Computed values

SrZnNiO3 [Pmc2_1, no. 26]; PET-OMat, harmonic, at constant volume, on a structure that the potential relaxed and DFT didn't; constant-volume heat capacity C_V at 298 K (MLIP, harmonic approximation) 128.4 J/(mol K)
CuSc3O6 [P-1, no. 2]; PET-MAD, harmonic, at constant volume, on a structure that the potential relaxed and DFT didn't; constant-volume heat capacity C_V at 298 K (MLIP, harmonic approximation) 189 J/(mol K)
BiAl3O6 [Cmc2_1, no. 36]; PET-MAD, harmonic, at constant volume, on a structure that the potential relaxed and DFT didn't; constant-volume heat capacity C_V at 298 K (MLIP, harmonic approximation) 172 J/(mol K)
SeO2 [P212121]; a learned potential, harmonic, at constant volume, without any electrons' part, on a structure that the potential relaxed and DFT didn't; constant-volume heat capacity C_V at 298 K (MLIP, harmonic approximation) 55.8 J/(mol K); vs measured: SeO2 (P42/mbc): heat capacity 58 J/(mol K)
NdPd3H4 [Imm2]; PET-OMat, harmonic, at constant volume, on a structure that the potential relaxed and DFT didn't; constant-volume heat capacity C_V at 298 K (MLIP, harmonic approximation) 128.0 J/(mol K)
Hf4S5 [Cm]; PET-MAD, harmonic, at constant volume, on a structure that the potential relaxed and DFT didn't; constant-volume heat capacity C_V at 298 K (MLIP, harmonic approximation) 200.7 J/(mol K)
SrAu4S3 [R-3c, no. 167]; PET-MAD, harmonic, at constant volume, on a structure that the potential relaxed and DFT didn't; constant-volume heat capacity C_V at 298 K (MLIP, harmonic approximation) 186.4 J/(mol K)
BaLa5Ir3 [Pnma, no. 62]; PET-OMat, harmonic, at constant volume, on a structure that the potential relaxed and DFT didn't; constant-volume heat capacity C_V at 298 K (MLIP, harmonic approximation) 221.4 J/(mol K)